We ran r2SCAN+rVV10 on C11H16ClN5O2 (space group Cc) and found that its incompressibility is 14 GPa. We ran r²SCAN on ZnCo3V2 (space group P4/mmm) and found that its formation energy per atom is -0.1 eV/atom. When Al (100) on a RbF (100) substrate, coincidence cell 2 is calculated with r2SCAN+rVV10, the shortest film–substrate distance is 1.77 Å and the interface dipole potential step ΔV is 2.08 eV. When a film of SiGe (110) on GdScO3 (100) is calculated with r2SCAN+rVV10 with HSE06 band edges (remark: 4f levels left out), the band offset VBM(SiGe) − VBM(GdScO3) is 3.72 eV and the band offset CBM(SiGe) − CBM(GdScO3) is -1.55 eV. When substitutional O on the As site (O_{As}) in Ga2ZnSiAs4 (space group I-42m) (defect formation energy minimized over growth conditions) is calculated with r2SCAN with HSE06 band edges (remark: further charges may be stable), the formation energy in the +1 charge state with the Fermi level at the valence band maximum is 2.33 eV, the formation energy in the 0 charge state with the Fermi level at the valence band maximum is 3.20 eV, the formation energy in the -1 charge state with the Fermi level at the valence band maximum is 3.90 eV and the formation energy in the -2 charge state with the Fermi level at the valence band maximum is 5.90 eV. We ran r2SCANh on Zn8CuCa7O16 (space group P2_1) and found that its ρ is 5.01 g/cm3 and its energy relative to the most stable decomposition products is 71 meV atom⁻¹. We ran r2SCAN+rVV10 on Mn3Po2Te (space group Pmmn) and found that its formation energy per atom is -0.4 eV/atom. When ZnCu3Ca4 (space group Pmm2) is calculated with HSE06, the N(E) within ~0.2 eV of E_F is 0.470 states/eV per atom. When Ni2Mg3Ge3 (space group Cmcm) is calculated with r²SCAN, the ħω_p is 4.55 eV, the rms electron group velocity at E_F is 6.21 ×10⁵ m/s, the ρλ is 15.6 ×10⁻¹⁶ Ω m², the min. plasma freq. is 3.81 eV, the plasma frequency along the direction where it is highest is 5.66 eV and the ρλ product along the best axis is 10.8 ×10⁻¹⁶ Ω m². We ran r2SCAN+rVV10 on PbRb2I2Br2 (space group I4/mmm) and found that its E above hull is 49 meV atom⁻¹, its atomization energy per atom is 2.94 eV/atom, its ρ is 4.23 g/cm3 and its formation energy per atom including spin-orbit coupling is -1.374 eV/atom. When C11H11NO6 (space group P-1) is calculated with r2SCAN+rVV10, the electron band mass is 21.00 m0. We ran r²SCAN on a chemically disordered alloy of GaxCu1−xN (x = 0.625) (space group P6_3mc) and found that its E_mix is 100.4 meV atom⁻¹, its interaction parameter of mixing Ω_mix is 0.857 eV per shared site, its spin magnetisation per atom is 0.09 μ_B/atom, its ρ is 6.02 g/cm3 and its volume expansion relative to Vegard's rule is 1.2 %. We ran r2SCAN+rVV10 on C15H18N2 (space group P-1) and found that its elastic modulus c24 is -3.1 GPa, its elastic modulus c25 is 1.5 GPa, its elastic modulus c26 is -0.9 GPa, its elastic modulus c34 is -3.8 GPa, its elastic modulus c35 is -1.4 GPa and its elastic modulus c36 is 0.4 GPa. When the (10-10) surface of Ca3PdIn3Sn2 (space group P-62m) (19.6 Å film) is calculated with HSE06, the WF is 3.5 eV. When TlPuO6Se (space group P1) is calculated with r²SCAN, the E above hull is 154 meV atom⁻¹, the atomization energy per atom is 4.32 eV/atom, the ρ is 6.17 g/cm3 and the formation energy per atom including spin-orbit coupling is -1.580 eV/atom. We ran r²SCAN on MnAg2Au (space group I4/mmm) and found that its shear modulus G is 35.0 GPa, its modulus of elasticity is 95.1 GPa, its transverse contraction ratio is 0.36, its ρ is 11.5 g/cm3, its bulk modulus is 113 GPa and its universal anisotropy index A^U is 2.2. When PuTl3S3 (space group P2_1/m) is calculated with r2SCAN+rVV10, the 300 K effective density of valence-band states N_V is 5.8e+19 per cm³, the E(VB) − E(VB−1) in the spin channel of the valence-band maximum is 0.22 eV and the depth of the opposite-spin valence-band top below the VBM is 1.23 eV. When PbAlO2H2F3 (space group P-1) is calculated with r2SCAN and r2SCAN+rVV10, the low-frequency dielectric constant is 11. When Mg8Cd2Se3STe6 (space group Pm) is calculated with HSE06, the theoretical direct band gap is 1.951 eV. When SrYScTe4 (space group P2/m) is calculated with r2SCAN, at 300 K with vibrations, the phonon-corrected volume V at room temperature from the r2SCAN meta-GGA is 35.39 Å³/atom. We ran r²SCAN on Sc3MgAu4 (space group R-3m) and found that its ε″ (interband, 3 eV) is 7.5 and its ε″ (interband, 5 eV) is 8.2. We ran r2SCANh on Ga2InTe3 (space group C2/m) and found that its theoretical bandgap is 1.9 eV. When V3SIBr6 (space group Cm) is calculated with r2SCAN+U+rVV10, the Curie point T_c is 47 K, the T_MF is 112 K, the Curie-Weiss temperature θ_CW is 111 K, the spin wave (SW) bandwidth W_SW is 52 meV, the magnon stiffness constant D is 43 meV Å² and the A_ex is 0.35 pJ/m. We ran HSE06 on AgPS (space group Pnma) and found that its theoretical smallest valence-to-conduction band separation at the same k-point is 1.05 eV. We ran r2SCAN+rVV10 on Pa2RhTl3Se6 (space group C2/m) and found that its ħω_p is 1.57 eV, its rms electron group velocity at E_F is 2.56 ×10⁵ m/s, its ρλ is 55.2 ×10⁻¹⁶ Ω m², its min. plasma freq. is 1.04 eV, its plasma frequency along the direction where it is highest is 2.16 eV and its ρλ product along the best axis is 29.9 ×10⁻¹⁶ Ω m². When Sn2TiBa3O9 (space group P-3m1) is calculated with r²SCAN, the high-frequency dielectric constant is 4.68, the ionic dielectric constant is 24.3, the n is 2.16, the optical anisotropy Δn is 0.009, the R (below E_g) is 0.135 and the electronic contribution to the polarizability is 26.9 Å³ per formula unit. We ran HSE06 on C12H9BrCl2N2O4 (space group P-1) and found that its theoretical smallest valence-to-conduction band separation at the same k-point is 4.08 eV and its theoretical E_g (with SOC) is 4.08 eV. When MgRb2H4 (space group Pnma) is calculated with r2SCAN + SOC, the spin-splitting energy ΔE (VB) is 0.00 meV, the spin-splitting coefficient α_VB is 0.00 eV Å, the conduction-electron spin splitting is 0.00 meV and the conduction-band spin-splitting constant α is 0.00 eV Å. When SnMgGe2O7 (space group C2) is calculated with HSE06, the lattice parameter a is 6.561 Å, the b-axis length is 8.575 Å, the unit cell dimension c is 4.903 Å and the β angle of the conventional unit cell is 103.5 °. We ran r2SCAN+rVV10 on BiSr2Cs2Sb (space group P4mm) and found that its V/N is 48 Å³/atom. We ran r²SCAN on the (301) surface of Ti5O2 (space group C2/c) (ending in Ti5O2 over Ti5O2) and found that its perpendicular relaxation of the outermost oxygen atoms away from the slab's central plane is -0.01 Å. When Ge on Al's site in AlF3 (space group P4/nmm) (site 2c at 0.25 0.25 0.09, in the growth that favours it most) is calculated with r2SCAN with HSE06 band edges, the formation energy in the +1 charge state with the Fermi level at the valence band maximum is -4.40 eV and the formation energy in the -1 charge state with the Fermi level at the valence band maximum is 7.28 eV.